Computed values

r2SCAN+rVV10 with HSE06 band edges gives La substituting for Ba (La_Ba) in Ba₄Bi₂O (space group I4mm) (site 4b, x/a = 0, y/b = 0.5, z/c = 0.16) (remark: further charges may be stable) a (+/0) defect level below the bottom of the conduction band of 0.01 eV.

r2SCAN with HSE06 band edges gives C substituting for O (C_O) in wollastonite-2M (monocalcium silicate) (4e Wyckoff site, (x, y, z) = (0.27, 0.12, 0.39)) a (4+/3+) defect level below the bottom of the conduction band of 5.51 eV, a (+/0) defect level above the top of the valence band of 2.66 eV, a (+/0) defect level below the bottom of the conduction band of 4.04 eV, a (0/−) defect level above the top of the valence band of 3.86 eV and a (0/−) defect level below the bottom of the conduction band of 2.85 eV.

DD-RSH-CAM predicts that Sb on In's site in InAl2Sb3 (space group Cc) (remark: further charges may be stable) has a (2+/+) defect level below the bottom of the conduction band of 1.14 eV, a (+/0) defect level above the top of the valence band of 0.89 eV and a (+/0) defect level below the bottom of the conduction band of 0.78 eV.

r2SCAN with HSE06 band edges gives S on As's site in Cd2SiAs4 (space group Pnma) (site 4c at 0.1 0.25 0.96) (remark: further charges may be stable) a (+/0) defect level below the bottom of the conduction band of 0.02 eV.